Simulation summary

rhombohedral KPuI6 (R-3) / r2SCAN+rVV10 / electron mass (in the ab plane) 5.4 m_e / electron mass (along c) 6.4 m_e
SiOCl2 (P-1) / r2SCAN+rVV10 / electron mass (at 20° from the normal to the bc plane) 0.45 m_e / electron mass (at 13° from [01−1]) 0.59 m_e / electron mass (at 14° from [111]) 0.65 m_e
monoclinic Rb3AcNp2Te6 (C2/m) / r2SCAN+rVV10 / electron mass (along b) 0.38 m_e / electron mass (at 3° from the normal to the bc plane) 0.61 m_e / electron mass (at 3° from c) 0.83 m_e
monoclinic AgSbSe2 (C2/c) / r2SCAN+rVV10 / electron mass (along b) 0.24 m_e / electron mass (at 17° from the normal to the bc plane) 0.35 m_e / electron mass (at 17° from c) 0.52 m_e
TlSr2ScO5 (Ima2) / r2SCAN / electron mass (along a) 0.35 m_e / electron mass (along c) 0.75 m_e / electron mass (along b) 0.80 m_e
monoclinic K3VO3Se (P21/m) / r2SCAN / electron mass (along b) 4.8 m_e / electron mass (at 6° from a) 6.7 m_e / electron mass (at 6° from the normal to the ab plane) 12 m_e
orthorhombic NH4CsF2 (Pnma) / r2SCAN / electron mass (along a) 0.48 m_e / electron mass (along c) 0.52 m_e / electron mass (along b) 0.58 m_e
rhombohedral Li2AgRhCl6 (R3) / r2SCAN / electron mass (in the ab plane) 2.9 m_e / electron mass (along c) 1.6 m_e